DFT results

r2SCAN+U predicts that TaVO4 (P2_1/c) has a phonon free energy at 50 K of 70 meV per atom, a phonon free energy at 100 K of 68 meV per atom, a phonon free energy at 200 K of 61 meV per atom, a phonon free energy at 298 K of 46 meV per atom, a phonon free energy at 600 K of -36 meV per atom and a phonon free energy at 1000 K of -198 meV per atom.
r2SCAN predicts that TiAl3 (I4/mmm) has a phonon free energy at 50 K of 50 meV per atom, a phonon free energy at 100 K of 49 meV per atom, a phonon free energy at 200 K of 40 meV per atom, a phonon free energy at 298 K of 22 meV per atom, a phonon free energy at 600 K of -72 meV per atom and a phonon free energy at 1000 K of -255 meV per atom.
r2SCAN+rVV10 gives Sn2Te5 (C2/m) a phonon free energy at 50 K of 14 meV per atom, a phonon free energy at 100 K of 4 meV per atom, a phonon free energy at 200 K of -30 meV per atom, a phonon free energy at 298 K of -77 meV per atom, a phonon free energy at 600 K of -264 meV per atom and a phonon free energy at 1000 K of -572 meV per atom.
r2SCAN gives Na2MoO2F4 (P2_1/c) a phonon free energy at 50 K of 56 meV per atom, a phonon free energy at 100 K of 53 meV per atom, a phonon free energy at 200 K of 40 meV per atom, a phonon free energy at 298 K of 18 meV per atom, a phonon free energy at 600 K of -86 meV per atom and a phonon free energy at 1000 K of -282 meV per atom.